Calculated properties

[r²SCAN] Ba3CuN4Ta in P4/nmm: net magnetic moment = 0.00 μB/formula unit
[r²SCAN] barium tetrafluoroberyllate (BaBeF4) in I41/a: net magnetic moment = 0.00 μB/formula unit
[r²SCAN] Co2FeMn in P4/mmm: net magnetic moment = 9.05 μB/formula unit
[r2SCAN+U] perovskite CrO3Pu: net magnetic moment = 0.00 μB/formula unit
[r2SCAN+rVV10] GeSbTe3 in R-3: net magnetic moment = 0.00 μB/formula unit
[r2SCAN+rVV10] Sr6Cd2O in P21/c (remark: the magnetic order is undecided): net magnetic moment = 0.13 μB/formula unit
[r²SCAN] Pt3Sb4Zr3 in I-43d: net magnetic moment = 0.00 μB/formula unit
[DFT-LDA] Ni3Pd2 in C2/m (remark: another spin order may be lower): net magnetic moment = 2.55 μB/formula unit
[r²SCAN] B2BaO5Pd in C2: net magnetic moment = 0.00 μB/formula unit
[r²SCAN] bismuth oxyfluoride (BiOF) in Pbcm: net magnetic moment = 0.00 μB/formula unit
[r2SCAN+rVV10] La2SbTe in R-3m: net magnetic moment = 0.00 μB/formula unit
[r2SCAN+U] KLaBiFeO6 in C2/c: net magnetic moment = 0.00 μB/formula unit
[LDA+SOC] Co3Mn in Pm-3m: net magnetic moment = 4.70 μB/formula unit
[r²SCAN] O12Sc6Tc in R-3: net magnetic moment = 0.00 μB/formula unit
[r²SCAN] CoNi4Pt5 in P4/mmm (remark: another spin order may be lower): net magnetic moment = 7.80 μB/formula unit
[r²SCAN] In3N4Y in Pmn21: net magnetic moment = 0.00 μB/formula unit